Computed values

| formula | symmetry | case | functional | volume [Å^3/atom] |
|---|---|---|---|---|
| BeGaAlSe4 | #82 | (001) in-plane biaxial strain of -0.8% | PET-OMAD-S (machine-learned potential) | 21.8 |
| HfTi2Se6 | #162 | - | vdW-DF-C09 | 22.3 |